Calculated properties

Q: What does r2SCAN shifted to the HSE06 gap give for SrCuMgF6 (strontium copper magnesium fluoride) [P-31c, trigonal]?
A: The long-wavelength index of refraction is 1.41, the high-frequency dielectric constant is 1.98, the n at 589 nm is 1.41, the double refraction at long wavelengths is 0.022, the refractive-index anisotropy at 589 nm is 0.023 and the reciprocal dispersive power is 99.

Q: What does r2SCAN+rVV10 shifted to the HSE06 gap give for BaNpCl6 (barium neptunium chloride) [R-3, rhombohedral]?
A: The long-wavelength index of refraction is 1.74, the high-frequency dielectric constant is 3.02, the n at 589 nm is 1.77, the double refraction at long wavelengths is 0.004, the refractive-index anisotropy at 589 nm is 0.003 and the reciprocal dispersive power is 35.

Q: What does r2SCAN+U shifted to the HSE06 gap give for GaAlV2O6 (gallium aluminum vanadium oxide) [R3, rhombohedral]?
A: The long-wavelength index of refraction is 2.04, the high-frequency dielectric constant is 4.18, the n at 589 nm is 2.11, the double refraction at long wavelengths is 0.031, the refractive-index anisotropy at 589 nm is 0.036 and the reciprocal dispersive power is 17.

Q: What does r2SCAN+rVV10 shifted to the HSE06 gap give for Na2H2P2O7·6H2O [C2/c, monoclinic]?
A: The long-wavelength index of refraction is 1.48, the high-frequency dielectric constant is 2.19, the n at 589 nm is 1.49, the double refraction at long wavelengths is 0.015, the refractive-index anisotropy at 589 nm is 0.015 and the reciprocal dispersive power is 87.
As measured, Na2H2P2O7(H2O)6 (phase not stated) has a refractive index of 1.4645 (at 589 nm, anisotropic crystal).

Task: estimate the r2SCAN+rVV10 shifted to the HSE06 gap result for Pd2SnO6 (palladium tin oxide) [C2/m, monoclinic].
Answer: long-wavelength index of refraction 2.58, high-frequency dielectric constant 6.67, n at 589 nm 2.76, double refraction at long wavelengths 0.567, refractive-index anisotropy at 589 nm 0.657 and reciprocal dispersive power 11

Task: estimate the r2SCAN shifted to the HSE06 gap result for RbPuO4 (rubidium plutonium oxide) [P2_1/c, monoclinic].
Answer: long-wavelength index of refraction 2.06, high-frequency dielectric constant 4.25, n at 589 nm 2.16, double refraction at long wavelengths 0.087, refractive-index anisotropy at 589 nm 0.129 and reciprocal dispersive power 12

Task: estimate the r2SCAN shifted to the HSE06 gap+SOC result for UTl2S2Br4 [C2/m, monoclinic].
Answer: long-wavelength index of refraction 2.27, high-frequency dielectric constant 5.17, n at 589 nm 2.47, double refraction at long wavelengths 0.203, refractive-index anisotropy at 589 nm 0.251 and E_onset (direct absorption, α = 1/μm) 2.33 eV

Q: What does r2SCAN shifted to the HSE06 gap+SOC give for Y3BiS6 (yttrium bismuth sulfide) [P2_1/m, monoclinic]?
A: The long-wavelength index of refraction is 2.78, the high-frequency dielectric constant is 7.71, the n at 589 nm is 3.22, the double refraction at long wavelengths is 0.080, the refractive-index anisotropy at 589 nm is 0.180 and the E_onset (direct absorption, α = 1/μm) is 2.14 eV.

Q: What does r2SCAN+rVV10 shifted to the HSE06 gap give for C22H29BO4 [P1, triclinic]?
A: The long-wavelength index of refraction is 1.69, the high-frequency dielectric constant is 2.86, the n at 589 nm is 1.73, the double refraction at long wavelengths is 0.256, the refractive-index anisotropy at 589 nm is 0.307 and the reciprocal dispersive power is 22.

Task: estimate the r2SCAN shifted to the HSE06 gap result for Al2H3P3O9 [P6_3/m, hexagonal].
Answer: long-wavelength index of refraction 1.57, high-frequency dielectric constant 2.47, n at 589 nm 1.58, double refraction at long wavelengths 0.022, refractive-index anisotropy at 589 nm 0.022 and reciprocal dispersive power 79

Q: What does r2SCAN+rVV10 shifted to the HSE06 gap give for C14H28Eu2N4O24 [P-1, triclinic]?
A: The long-wavelength index of refraction is 1.62, the high-frequency dielectric constant is 2.63, the n at 589 nm is 1.65, the double refraction at long wavelengths is 0.126, the refractive-index anisotropy at 589 nm is 0.134 and the reciprocal dispersive power is 29.

Q: What does r2SCAN+rVV10 shifted to the HSE06 gap give for K3CeTb2S6 [C2/m]?
A: The long-wavelength index of refraction is 2.01, the high-frequency dielectric constant is 4.03, the n at 589 nm is 2.06, the double refraction at long wavelengths is 0.091, the refractive-index anisotropy at 589 nm is 0.105 and the reciprocal dispersive power is 25.

Task: estimate the r2SCAN+rVV10 shifted to the HSE06 gap result for PuBr3-type DyCl3.
Answer: long-wavelength index of refraction 1.92, high-frequency dielectric constant 3.68, n at 589 nm 1.95, double refraction at long wavelengths 0.087, refractive-index anisotropy at 589 nm 0.094 and reciprocal dispersive power 38

Task: estimate the r2SCAN+U+rVV10 shifted to the HSE06 gap result for FeF6 (iron fluoride) [C2/c, monoclinic].
Answer: long-wavelength index of refraction 1.64, high-frequency dielectric constant 2.68, n at 589 nm 1.69, double refraction at long wavelengths 0.296, refractive-index anisotropy at 589 nm 0.332 and reciprocal dispersive power 12

Q: What does r2SCAN+rVV10 shifted to the HSE06 gap give for SnLi2GeSe4 [Cm, monoclinic]?
A: The long-wavelength index of refraction is 2.79, the high-frequency dielectric constant is 7.78, the n at 589 nm is 3.32, the double refraction at long wavelengths is 0.295, the refractive-index anisotropy at 589 nm is 0.751 and the E_onset (direct absorption, α = 1/μm) is 2.27 eV.

Q: What does r2SCAN shifted to the HSE06 gap give for CoGeS [P2_1/c, monoclinic]?
A: The long-wavelength index of refraction is 4.86, the high-frequency dielectric constant is 23.6, the n at 589 nm is 4.91, the double refraction at long wavelengths is 0.391, the refractive-index anisotropy at 589 nm is 0.662 and the E_onset (direct absorption, α = 1/μm) is 0.86 eV.

Task: estimate the r2SCAN+U shifted to the HSE06 gap result for SrVO3 (strontium vanadium oxide) [P4/mbm, tetragonal].
Answer: long-wavelength index of refraction 2.47, high-frequency dielectric constant 6.08, n at 589 nm 2.76, double refraction at long wavelengths 0.193, refractive-index anisotropy at 589 nm 0.381 and E_onset (direct absorption, α = 1/μm) 2.70 eV

Q: What does r2SCAN+U shifted to the HSE06 gap give for FeSO4F [P-1, triclinic]?
A: The long-wavelength index of refraction is 1.75, the high-frequency dielectric constant is 3.07, the n at 589 nm is 1.80, the double refraction at long wavelengths is 0.061, the refractive-index anisotropy at 589 nm is 0.084 and the reciprocal dispersive power is 19.

Task: estimate the r2SCAN+rVV10 shifted to the HSE06 gap result for ThPoO [P4/nmm, tetragonal].
Answer: long-wavelength index of refraction 3.07, high-frequency dielectric constant 9.41, n at 589 nm 3.46, double refraction at long wavelengths 0.361, refractive-index anisotropy at 589 nm 0.413 and E_onset (direct absorption, α = 1/μm) 1.33 eV

Q: What does r2SCAN shifted to the HSE06 gap give for ZnNa2B6O11 [C2/c, monoclinic]?
A: The long-wavelength index of refraction is 1.57, the high-frequency dielectric constant is 2.45, the n at 589 nm is 1.58, the double refraction at long wavelengths is 0.066, the refractive-index anisotropy at 589 nm is 0.068 and the reciprocal dispersive power is 77.

Task: estimate the r2SCAN shifted to the HSE06 gap result for FrBa2Nb3O10 [P4/mmm].
Answer: long-wavelength index of refraction 2.09, high-frequency dielectric constant 4.36, n at 589 nm 2.15, double refraction at long wavelengths 0.025, refractive-index anisotropy at 589 nm 0.014 and reciprocal dispersive power 24

Q: What does r2SCAN+U shifted to the HSE06 gap give for Mn2AsPO7 [Cm, monoclinic]?
A: The long-wavelength index of refraction is 1.75, the high-frequency dielectric constant is 3.05, the n at 589 nm is 1.77, the double refraction at long wavelengths is 0.027, the refractive-index anisotropy at 589 nm is 0.029 and the reciprocal dispersive power is 49.

Q: What does r2SCAN+rVV10 shifted to the HSE06 gap give for SbBO3 [P-1, triclinic]?
A: The long-wavelength index of refraction is 1.96, the high-frequency dielectric constant is 3.83, the n at 589 nm is 2.01, the double refraction at long wavelengths is 0.151, the refractive-index anisotropy at 589 nm is 0.179 and the reciprocal dispersive power is 26.

Q: What does r2SCAN shifted to the HSE06 gap give for LiCaBiF6 (lithium calcium bismuth fluoride) [P-31c, trigonal]?
A: The long-wavelength index of refraction is 1.58, the high-frequency dielectric constant is 2.50, the n at 589 nm is 1.60, the double refraction at long wavelengths is 0.006, the refractive-index anisotropy at 589 nm is 0.006 and the reciprocal dispersive power is 47.

Task: estimate the r2SCAN+rVV10 shifted to the HSE06 gap result for C16H19CrS2 [P-1, triclinic].
Answer: long-wavelength index of refraction 1.88, high-frequency dielectric constant 3.52, n at 589 nm 1.94, double refraction at long wavelengths 0.198, refractive-index anisotropy at 589 nm 0.224 and reciprocal dispersive power 16

Q: What does r2SCAN+rVV10 shifted to the HSE06 gap give for C11H7Cl2NS [P2_1, monoclinic]?
A: The long-wavelength index of refraction is 1.88, the high-frequency dielectric constant is 3.54, the n at 589 nm is 1.94, the double refraction at long wavelengths is 0.312, the refractive-index anisotropy at 589 nm is 0.346 and the reciprocal dispersive power is 20.

Q: What does r2SCAN shifted to the HSE06 gap give for AgCuF3 (silver copper fluoride) [P6_3/mmc, hexagonal]?
A: The long-wavelength index of refraction is 1.73, the high-frequency dielectric constant is 2.98, the n at 589 nm is 1.81, the double refraction at long wavelengths is 0.148, the refractive-index anisotropy at 589 nm is 0.210 and the reciprocal dispersive power is 8.1.

Q: What does r2SCAN+rVV10 shifted to the HSE06 gap give for Tl2Sr2US6 (thallium strontium uranium sulfide) [C2/m, monoclinic]?
A: The long-wavelength index of refraction is 2.40, the high-frequency dielectric constant is 5.78, the n at 589 nm is 2.62, the double refraction at long wavelengths is 0.123, the refractive-index anisotropy at 589 nm is 0.183 and the E_onset (direct absorption, α = 1/μm) is 2.69 eV.

Task: estimate the r2SCAN+U shifted to the HSE06 gap result for Cs2TlMo3F12 [C2/m].
Answer: long-wavelength index of refraction 1.61, high-frequency dielectric constant 2.60, n at 589 nm 1.64, double refraction at long wavelengths 0.034, refractive-index anisotropy at 589 nm 0.036 and reciprocal dispersive power 37

Q: What does r2SCAN+rVV10 shifted to the HSE06 gap give for Cs4HBr2Cl [P2/m, monoclinic]?
A: The long-wavelength index of refraction is 1.62, the high-frequency dielectric constant is 2.62, the n at 589 nm is 1.65, the double refraction at long wavelengths is 0.004, the refractive-index anisotropy at 589 nm is 0.005 and the reciprocal dispersive power is 31.

Task: estimate the r2SCAN shifted to the HSE06 gap result for Mg2GeS4 [I-42m, tetragonal].
Answer: long-wavelength index of refraction 2.06, high-frequency dielectric constant 4.26, n at 589 nm 2.13, double refraction at long wavelengths 0.043, refractive-index anisotropy at 589 nm 0.045 and reciprocal dispersive power 22

Q: What does r2SCAN+U shifted to the HSE06 gap give for CoAlF6 (cobalt aluminum fluoride) [P-1, triclinic]?
A: The long-wavelength index of refraction is 1.53, the high-frequency dielectric constant is 2.35, the n at 589 nm is 1.56, the double refraction at long wavelengths is 0.034, the refractive-index anisotropy at 589 nm is 0.039 and the reciprocal dispersive power is 26.